Computed values

Crystal, Symmetry, Method, Result
RuPtAl₂, #123, MACE-MPA-0 (machine-learned potential), volume of the conventional unit cell (4 atoms) 55.55 Å³
CoCN₂, #194, LDA, volume of the conventional unit cell 66.19 Å³; number of formula units Z 2
La₂MnRu₃As₄, #115, SevenNet-0 (machine-learned potential), volume of the conventional unit cell (Z = 1) 190.7 Å³
LaRuF7, P21/c, r²SCAN+rVV10, volume of the conventional unit cell (36 atoms) 547.9 Å³
Hf₂GaAl₃, #166, r2SCAN, volume of the conventional unit cell (hexagonal axes) 303.8 Å³; number of atoms in the cell 18
Ta₂WS₆, #8, r2SCAN, volume of the conventional unit cell 1074 Å³; number of formula units Z 6; volume per atom 19.89 Å³
Y₂Cr₃Sn₅, #59, r2SCAN, volume of the conventional unit cell 447.6 Å³; number of atoms in the cell 20; volume per atom 22.38 Å³
HfTiMnC, P4mm, r2SCAN, volume of the conventional unit cell (Z = 2) 112.7 Å³
SiSe₂, #154, SCAN, volume of the conventional unit cell 229.5 Å³; number of formula units Z 3
ScAlN₂, #141, r²SCAN+rVV10, volume of the conventional unit cell 159.3 Å³; number of formula units Z 4; volume per atom 9.955 Å³
rhombohedral boron subnitride B₁₃N₂, -, r2SCAN, volume of the conventional unit cell (hexagonal axes) 322.3 Å³; number of formula units Z 3; volume per atom 7.162 Å³
NaBaSr₂CuSc₂O₅Te₂, #67, r2SCAN, volume of the conventional unit cell 1034 Å³; number of atoms in the cell 56
Na2Li2ZrS2O2, C2/m, PBEsol, volume of the conventional unit cell (Z = 2) 266.0 Å³; volume per atom 14.78 Å³
NaPt2B2, Fddd, PBE, volume of the conventional unit cell (Z = 8) 609.2 Å³; volume per atom 15.23 Å³
Sr₃Mg₂Al₉, #71, HSEsol, volume of the conventional unit cell 625.8 Å³; number of formula units Z 2; volume per atom 22.35 Å³
CaPd₂P₂, #69, AM05, volume of the conventional unit cell 326.9 Å³; number of atoms in the cell 20; volume per atom 16.35 Å³
NdAlBi₂, #11, r²SCAN+rVV10, volume of the conventional unit cell (80 atoms) 2390 Å³
AgIn, #187, PBE, volume of the conventional unit cell 42.88 Å³; number of formula units Z 1
ZrTiCo₂Si₂, #74, LDA, volume of the conventional unit cell 325.9 Å³; number of formula units Z 4
W₃Mo₃PtAg, #47, EAM (force field), volume of the conventional unit cell 136.9 Å³; number of formula units Z 1
HfC, #160, r2SCAN, "volume of the conventional unit cell (hexagonal axes, Z = 33) 1039 Å³"
GeSn4C, Cm, PBEsol, volume of the conventional unit cell (12 atoms) 304.4 Å³
FeSnSe₂, #11, PBE, volume of the conventional unit cell (Z = 4) 445.4 Å³
Ba₃CaZn₄Ge₄, #12, HSE06, volume of the conventional unit cell 637.6 Å³; number of formula units Z 2